DFT results

CoLa₂Sb₃ [P4/nmm, No. 129] by r2SCAN+rVV10 (remark: the magnetic order is undecided) -> magnetic moment 1.06 μB per formula unit
Ba2CdO3 [Pnma] by r2SCAN+rVV10 -> magnetic moment 0.00 μB per formula unit
Bi₂LaSe [Cmcm, No. 63] by rev-vdW-DF2 -> magnetic moment 0.00 μB per formula unit
F₅KMo₂O₄ [P2₁/m, No. 11] by HSE06+D3 -> magnetic moment 0.00 μB per formula unit
Ti4Te5 [C2/m] by r2SCAN+rVV10 (remark: the magnetic order is undecided) -> magnetic moment 1.96 μB per formula unit
barium zirconium borate [R-3, No. 148] by r2SCAN meta-GGA -> magnetic moment 0.00 μB per formula unit
Hg₂Mn₂SeTe₃ [P3m1, No. 156] by r2SCAN meta-GGA (remark: another spin order may be lower) -> magnetic moment 9.98 μB per formula unit
C₂HfNb [P4/nmm, No. 129] by GGA-PBEsol -> magnetic moment 0.00 μB per formula unit
Cu₂NiO₃ [Pmmn, No. 59] by r2SCAN meta-GGA (remark: not the ground state) -> magnetic moment 2.50 μB per formula unit
EuPtTe₅Ti [P2₁/m, No. 11] by r2SCAN meta-GGA (remark: the magnetic order is undecided) -> magnetic moment 6.92 μB per formula unit
SeTiY [P4/nmm, No. 129] by TM (remark: another spin order may be lower) -> magnetic moment 0.66 μB per formula unit
As₃Be₂Ge₂P [C2, No. 5] by HSE06 hybrid DFT -> magnetic moment 0.00 μB per formula unit